compound	space group	case	method	remark	result
AlW3O8	P-1	-	harmonic phonons in HSE06 (with PBEsol+U's Born charges)	-	phonon entropy at 298 K calculated with the HSE06 hybrid functional 192 J/(mol K); HSE06 harmonic constant-volume heat capacity CV at 298 K 214 J/(mol K); upper edge divided by lower edge of the lowest-frequency gap in the HSE06 phonon spectrum (set to 1 without a gap) 1.06; highest zone-centre mode wavenumber from HSE06 neglecting LO/TO splitting 851 1/cm; frequency of the most unstable phonon mode in HSE06 (negative, or 0 if all modes are stable) 0 1/cm; lowest HSE06 optical phonon frequency at Γ (negative if imaginary) 92 1/cm
Al₃Y₂Si₂	C2/m, no. 12	-	DFT (r2SCAN)	-	CV at 50 K 25.2 J/(mol K); CV at 100 K 83.3 J/(mol K); CV at 200 K 139.3 J/(mol K); CV at 298 K 156.8 J/(mol K); CV at 600 K 170.1 J/(mol K); CV at 1000 K 172.9 J/(mol K)
Sn₃AuPd₄La₂	P-4m2, no. 115	-	DFT (r2SCAN)	-	hull distance 35 meV per atom; cohesive energy (E_coh) 4.55 eV atom⁻¹; density of states at the Fermi energy 0.60 per eV per atom; band-structure Sommerfeld coefficient γ_band 14.1 mJ/(mol K²); ρ 9.32 g/cm3; heat of formation with spin-orbit effects included -0.799 eV atom⁻¹
Ir₆Rh₅Fe	Immm, no. 71	-	DFT (r2SCAN)	-	hull distance 25 meV per atom; cohesive energy (E_coh) 6.26 eV atom⁻¹; density of states at the Fermi energy 1.03 per eV per atom; band-structure Sommerfeld coefficient γ_band 29.2 mJ/(mol K²); ρ 17.22 g/cm3; heat of formation with spin-orbit effects included -0.050 eV atom⁻¹
Ir₃VTi₄	I4/mmm, no. 139	-	DFT (r2SCAN)	-	hull distance 4 meV per atom; cohesive energy (E_coh) 6.43 eV atom⁻¹; density of states at the Fermi energy 0.41 per eV per atom; band-structure Sommerfeld coefficient γ_band 7.76 mJ/(mol K²); ρ 11.59 g/cm3; heat of formation with spin-orbit effects included -0.833 eV atom⁻¹
AlZn₃Hf₃	Imm2, no. 44	-	DFT (r2SCAN)	-	hull distance 36 meV per atom; cohesive energy (E_coh) 4.17 eV atom⁻¹; density of states at the Fermi energy 0.57 per eV per atom; band-structure Sommerfeld coefficient γ_band 9.38 mJ/(mol K²); ρ 10.19 g/cm3; heat of formation with spin-orbit effects included -0.301 eV atom⁻¹
tetragonal CuSrO₂	-	-	DFT (r2SCAN)	-	CV at 50 K 13.2 J/(mol K); CV at 100 K 41.6 J/(mol K); CV at 200 K 73.2 J/(mol K); CV at 298 K 85.6 J/(mol K); CV at 600 K 96.0 J/(mol K); CV at 1000 K 98.4 J/(mol K)
pyrite-type PdSe₂	-	-	PBEsol+DMFT	-	electronic specific heat coefficient Cel/T 5.016 mJ/(mol K²)
Pd2Ge	P63/mmc	-	PBEsol+DMFT	-	electronic specific heat coefficient Cel/T 3.045 mJ/(mol K²)
amorphous B39H35N26 at 2.630 g/cm³	-	-	r²SCAN+rVV10	a learned potential made the glass; the glass is under strong stress	vibrational contribution to the entropy at room temperature 0.503 k_B per atom; zero-point vibrational energy 210 meV per atom
Pd₄Ba₂Ge₃Sb	P-4m2, no. 115	-	DFT (r2SCAN)	-	hull distance 55 meV per atom; cohesive energy (E_coh) 4.17 eV atom⁻¹; density of states at the Fermi energy 0.52 per eV per atom; band-structure Sommerfeld coefficient γ_band 12.3 mJ/(mol K²); ρ 7.86 g/cm3; heat of formation with spin-orbit effects included -0.705 eV atom⁻¹
TaY₅N₆	C2/m, no. 12	-	r²SCAN, harmonic, at constant volume	-	Cv (r2SCAN, harmonic, T = 298 K) 244 J/(mol K)
ZnFe₂Si	P4/mmm, no. 123	[001] axis strained by +4.5%, remaining dimensions unchanged	PBEsol+DMFT	-	electronic specific heat coefficient Cel/T 30.792 mJ/(mol K²)
Al₅CoLa	P4/mmm, no. 123	-	PBEsol+DMFT	-	electronic specific heat coefficient Cel/T 4.823 mJ/(mol K²)
TaTi₂Sc	P4/mmm, no. 123	-	DFT (r2SCAN)	-	hull distance 102 meV per atom; cohesive energy (E_coh) 5.24 eV atom⁻¹; density of states at the Fermi energy 1.10 per eV per atom; band-structure Sommerfeld coefficient γ_band 10.40 mJ/(mol K²); ρ 6.86 g/cm3; heat of formation with spin-orbit effects included 0.098 eV atom⁻¹
Zr₃CBi	Cmcm, no. 63	-	DFT (r2SCAN)	-	hull distance 0.0 meV per atom; cohesive energy (E_coh) 6.11 eV atom⁻¹; density of states at the Fermi energy 0.45 per eV per atom; band-structure Sommerfeld coefficient γ_band 5.35 mJ/(mol K²); ρ 8.42 g/cm3; heat of formation with spin-orbit effects included -0.698 eV atom⁻¹